* FePd<sub>3</sub> (R-3m): DFT-PBEsol conventional cell volume (hexagonal axes) 167.3 Å³, number of formula units Z 3, volume per atom 13.95 Å³